According to PBEsol, Rh2Cu (P-3m1, No. 164) has a unit cell volume of 38.84 Å³ and a number of atoms in the cell of 3.
At the PBEsol level, WSnO5 (Pmn21, No. 31) shows a unit cell volume (Z = 2) of 197.1 Å³.
According to HSE06, ZnW6Si (Pm-3, No. 200) has a unit cell volume (8 atoms) of 119.4 Å³.
According to r2SCAN, PtGe4 (Ccce, No. 68) has a unit cell volume of 355.8 Å³ and a number of formula units Z of 4.